First-principles data

When tetragonal TiHg (space group P4/mmm) is calculated with PBEsol, the unit cell volume (Z = 1) is 35.84 Å³.
When Na3AgCu4O8 (space group C2/m) is calculated with r2SCAN+U, the unit cell volume (32 atoms) is 368.0 Å³.
When orthorhombic BaThO3 (barium thorium oxide) (space group Cmcm) is calculated with r²SCAN, the unit cell volume (Z = 4) is 364.6 Å³.
When tetragonal MnBe2Si (space group I-4m2) is calculated with r²SCAN, the unit cell volume (Z = 2) is 77.76 Å³.
When tetragonal LuGaO3 (space group I4/mcm) is calculated with PBE, the unit cell volume (Z = 4) is 219.2 Å³.
We ran AM05 on cubic Se (elemental selenium) (space group Pm-3m) and found that its unit cell volume is 21.47 Å³ and its number of atoms in the cell is 1.
We ran r2SCAN+rVV10 on monoclinic Sn2S2SeTe (space group Cm) and found that its unit cell volume is 316.4 Å³ and its number of formula units Z is 2.
We ran EAM (force field) on tetragonal Ta3Au2 (space group I4/mmm) (remark: doubtful: it relaxed to a cell whose proportions differ from the given one's by over 8%) and found that its unit cell volume (10 atoms) is 182.5 Å³.
We ran PBEsol+D3(BJ) on tetragonal CuSn (space group P4/mmm) and found that its unit cell volume (2 atoms) is 34.39 Å³.
When tetragonal Mo4Fe (space group I4/m) is calculated with MACE-MPA-0 (machine-learned potential), the unit cell volume (Z = 2) is 150.3 Å³ and the volume per atom is 15.03 Å³.
When monoclinic OsVTe3 (space group P21/m) is calculated with r2SCAN+rVV10, the unit cell volume (Z = 2) is 255.9 Å³.
When tetragonal ordered AgIn0.5Ga0.5Se2 (space group I-42m) is calculated with r²SCAN, the unit cell volume (16 atoms) is 422.2 Å³.